[r²SCAN] TiVCu2Sn2 intermetallic (space group P6_3/mmc): volume of the unit cell (12 atoms) = 197.5 Å³, volume per atom = 16.46 Å³
[rev-vdW-DF2] AgInTe2 (space group P-4m2): unit cell volume (4 atoms) = 139.8 Å³
[PET-OMat-S (machine-learned potential)] HfTaN2 (hafnium tantalum nitride) (space group P4/mmm): cell volume V = 44.78 Å³, number of formula units Z = 1
[r²SCAN] Mn2Ni2GeSi (space group Pmc2_1): unit cell volume (12 atoms) = 150.6 Å³
[HSE06] TaRu3AlZn intermetallic (space group I4/mmm): unit cell volume = 339.2 Å³, number of atoms in the cell = 24
[GGA-PBEsol] Pb2ZrTiO6 (lead zirconium titanium oxide) (space group P4mm): cell volume V = 134.2 Å³, number of atoms in the cell = 10
[r²SCAN+rVV10] BaRh2Zn3 intermetallic (space group Cmcm): unit-cell volume = 457.4 Å³, number of formula units Z = 4, volume per atom = 19.06 Å³
[PET-MAD-S 1.6 (machine-learned potential)] MgHg4S4Se (space group Imm2): volume of the unit cell = 521.8 Å³, number of formula units Z = 2, volume per atom = 26.09 Å³